ZnIn2GeN4 (space group I-42m) was studied in DFT (r2SCAN) (remark: signs depend on the cell's orientation), where its linear EO (Pockels) coefficient r63 equals -1.71 pm/V and its linear EO (Pockels) coefficient r41 equals -1.22 pm/V. CdSb2 (space group Pna21) was studied in r2SCAN and r2SCAN+rVV10 (remark: signs depend on the cell's orientation), where its linear EO (Pockels) coefficient r42 equals 2.48 pm/V, its linear EO (Pockels) coefficient r13 equals -1.96 pm/V, its linear EO (Pockels) coefficient r51 equals -1.94 pm/V, its linear EO (Pockels) coefficient r33 equals 1.68 pm/V and its linear EO (Pockels) coefficient r23 equals 1.43 pm/V. Ca₂LaSbO₆ (space group Pc, #7) was studied in DFT (r2SCAN) (remark: signs depend on the cell's orientation), where its linear EO (Pockels) coefficient r62 equals 0.83 pm/V, its linear EO (Pockels) coefficient r53 equals 0.46 pm/V, its linear EO (Pockels) coefficient r33 equals -0.41 pm/V and its linear EO (Pockels) coefficient r21 equals 0.12 pm/V. Within r2SCAN and r2SCAN+rVV10, Ba(OH)₂·H₂O (space group Pmc2₁, #26) (remark: signs depend on the cell's orientation) is found to have a linear EO (Pockels) coefficient r42 of -0.68 pm/V, a linear EO (Pockels) coefficient r51 of -0.52 pm/V, a linear EO (Pockels) coefficient r23 of -0.40 pm/V, a linear EO (Pockels) coefficient r33 of 0.15 pm/V and a linear EO (Pockels) coefficient r13 of 0.02 pm/V.